Computed values

According to r2SCAN+rVV10, Cu2PS5 (P1) has a C45 of -3.9 GPa, a C46 of -6.5 GPa and a C56 of 3.9 GPa.
At the r2SCAN level, Au1 Pt1 Sr3 (Cmmm) shows a bandwidth of hyperbolic dispersion of 0.00 eV and an average interband ε₂ between 800 and 2500 nm of 27.
At the the Boltzmann equation for a metal (on r2SCAN's electron-phonon coupling, with PBEsol's spin-orbit correction) level, Ge1 Li3 Pt4 (Im-3m) (spin-orbit: if heavy) shows a phonon-limited electrical resistivity at 300 K of 6.56 μΩ cm, a r2SCAN electron-phonon resistivity at 300 K in the lowest-resistivity direction, including any SOC correction of 6.56 μΩ cm, a ratio of worst-direction to best-direction resistivity in r2SCAN, after any SOC correction of 1.00, a r2SCAN electron mean free path at 300 K, including any spin-orbit correction of 34.0 nm, a τ_Drude (300 K, r2SCAN, SOC-corrected where applicable) of 30.3 fs and a line resistivity at 8 nm linewidth and 300 K (square cross-section, r2SCAN with any spin-orbit coupling correction) of 37.2 μΩ cm.
At the HSE06 level, Ir1 La2 O6 Sr1 (010) (P21/c) (O termination above O and LaO, from the bulk band edges) shows a surface ionisation energy of 4.3 eV.
According to r2SCAN, Pt3 S8 Ta2 (Pbam) (600 K) has a lattice contribution to the thermal conductivity along a within one grain of size 100 nm of 1.1 W m⁻¹ K⁻¹, a b-axis κph within one 100 nm crystallite of 0.90 W m⁻¹ K⁻¹ and a single-grain lattice thermal conductivity κl (c axis, 100 nm grain) of 12 W m⁻¹ K⁻¹.
According to r2SCAN+rVV10, Ag3 Ba2 Ca1 Sb4 (P-4m2) has an average Bader charge of Ba of 1.33 e, an average Bader charge of Ca of 1.35 e, an average Bader charge of Ag of -0.27 e and an average Bader charge of Sb of -0.80 e.
At the r2SCAN level, BaNiAlSi2 (R-3m) shows a ΔHf of -0.5 eV/atom.
At the r2SCAN+rVV10 level, C22H32N2NiO10 (P1) shows a ΔE_hull of 144 meV/atom, an E_coh of 4.70 eV/atom and a mass density of 1.63 g/cm^3.
At the r2SCAN+U level, NiTe2O5 (Pnma) shows a C11 of 95.6 GPa, a C12 of 36.9 GPa, a C13 of 54.8 GPa, a C22 of 89.9 GPa, a C23 of 37.3 GPa and a C33 of 72.6 GPa.
According to r2SCAN0, spinel CdCr2S4 (Fd-3m) (on the r2SCAN structure) has a theoretical band gap of 3.0 eV. As measured, it has an optical gap of 1.6 eV (spinel, 298 K).
At the r2SCAN level, Ga3 Rh3 Ti3 V2 W1 (Imm2) shows a net spin moment of 0.6 μB/atom.
At the PBEsol level, Al3 Co1 Ru2 (101) (P4/mmm) (13.9-Å-thick slab) shows an electron work function of 4.2 eV.